Compound & Symmetry & Case & Theory & Remark & Result \\
\hline
LaAlH6 & R-3m & (10-10) surface, ending in H over 2 H and LaAl, from the bulk band edges & r2SCAN meta-GGA & - & surface ionization energy 6.09 eV \\
Cd$_2$In$_3$Sn$_3$O$_{12}$ & R3 & non-spin-polarized & r2SCAN meta-GGA & - & mass per unit volume 7.10 g cm⁻³; cohesive energy per atom 4.34 eV/atom \\
Pd$_2$Au$_2$Zn & C2/m & - & r2SCAN meta-GGA & - & average QTAIM charge of Pd -0.09 e; average QTAIM charge of Au -0.24 e; average QTAIM charge of Zn 0.65 e \\
Ba$_2$SrC$_6$F$_5$ & P6$_3$/mmc & - & r2SCAN meta-GGA & - & magnetic moment 0.00 Bohr magnetons per atom \\
AuInBi & P3m1 & - & r2SCAN meta-GGA & - & volume 26.4 Å3/atom \\
C$_{12}$H$_{20}$N$_2$NiO$_{12}$ & P-1 & - & r²SCAN+U+rVV10 & - & E$_{form}$ -0.71 eV/atom \\
NdSF(001) [P4/nmm] grown on PbZrO$_3$(100) [Pbam] & - & - & r²SCAN+rVV10 & - & work of separation W$_{sep}$ 0.97 J/m^2; shortest interfacial contact distance 2.31 Å; interfacial dipole 0.88 eV \\
SrZnBiF & P4/nmm & - & HSE06 hybrid DFT & - & calculated widest band gap in the vicinity of the Fermi level 0.482 eV; calculated energy of the lowest unoccupied state relative to the highest occupied state 0.482 eV \\
CaAg2AlF8 & P2/m & - & r²SCAN+SOC & - & spin part of the magnetisation 0.07 T \\
YScAlN$_3$ & P3m1 & - & PET-OMAD-S (machine-learned potential) & - & lowest optical phonon frequency at Γ (imaginary shown as negative) 143.0 cm-1 \\
Zn$_2$Hg$_4$Se$_3$S$_3$ & P1 & - & DFT (PBEsol) & - & lowest optical phonon frequency at Γ (imaginary shown as negative) 25.59 cm-1 \\
Rb$_2$TbErTe$_4$ & P2/m & - & r²SCAN+rVV10 shifted to the HSE06 gap & - & long-wavelength refractive index 2.48; high-frequency dielectric constant 6.14; refractive index at 589 nm 2.77; zero-frequency electronic birefringence Δn(0) 0.152; birefringence value (Δn) at λ = 589 nm 0.278; photon energy at which the direct absorption coefficient reaches 1 μm⁻¹ 2.87 eV \\
Zr$_4$NiCu & I422 & neutral zirconium on the nickel site, 24-atom supercell & TASK & - & density of states N(E) averaged over approximately E$_F$ ± 0.4 eV 1.041 states/eV per atom \\
Ca$_2$WRe$_2$O$_{12}$ & C2/c & - & r2SCAN meta-GGA & - & E$_{form}$ -2.39 eV/atom \\
1L phosphorene/AuAl$_2$(111) interface & - & - & r²SCAN+rVV10 with HSE06 band edges & the sheet didn't stay whole; this method failed a lab check: a barrier's change between two contacts, against spectra & Φ$_{Bn}$ 0.448 eV; Φ$_{Bp}$ 1.07 eV \\
ordered W$_{0.5}$Mo$_{0.5}$S$_2$ & P-6m2 & - & r²SCAN+D3(BJ) & - & volume 17.9 Å3/atom \\
ordered Sr$_{0.5}$Ca$_{0.5}$O & P4/mmm & at 2 GPa & r²SCAN-L & - & volume 15.3 Å3/atom \\
Cu$_5$ZnIn$_2$ & P4/mmm & - & r2SCAN meta-GGA & - & electric field gradient V$_{zz}$ at Zn -0.11 ×10²¹ V/m²; η$_Q$(Zn) 0.00; modulus of the zinc nuclear quadrupole coupling e²Qq/h 0.322 MHz; highest ν$_{NQR}$(Zn) 0.097 MHz \\
Ba$_2$MnZrTe$_5$ & Cmc2$_1$ & - & r²SCAN+rVV10 & - & minimum manganese–tellurium bond distance d$_{min}$ 2.65 Å; minimum zirconium–tellurium bond distance d$_{min}$ 2.88 Å; minimum barium–tellurium bond distance d$_{min}$ 3.38 Å \\
HfPd2Zn3 & P6/mmm & - & r2SCAN meta-GGA & - & Hf 5d PDOS per atom integrated over occupied states 3.1; occupied Hf 5d band centre relative to E$_F$ -2.13 eV; Pd 4d PDOS per atom integrated over occupied states 9.4; occupied Pd 4d band centre relative to E$_F$ -3.59 eV; Zn 3d PDOS per atom integrated over occupied states 10; occupied Zn 3d band centre relative to E$_F$ -7.50 eV \\
Rh$_2$AsTe & P4mm & - & r²SCAN+rVV10 & - & monolayer strain on release from the crystal 0.0 %; repeat distance per layer in the bulk 5.53 Å; distance of closest approach between atoms of different layers 3.78 Å \\
Y$_2$Ag$_2$SeS$_3$ & Cm & - & r2SCAN meta-GGA & - & G-modulus 31.3 GPa; modulus of elasticity in tension 81.5 GPa; transverse contraction ratio 0.30; mass per unit volume 5.23 g cm⁻³; bulk modulus (K) 67.7 GPa; universal elastic anisotropy (A$_U$) 0.23 \\
Sr$_3$Al$_2$Ge$_2$ & Immm & - & r2SCAN meta-GGA & - & G-modulus 33 GPa; modulus of elasticity in tension 79 GPa \\
Cu$_2$GaAlSe$_4$ & Fmm2 & - & r2SCAN meta-GGA & - & volume 21.7 Å3/atom \\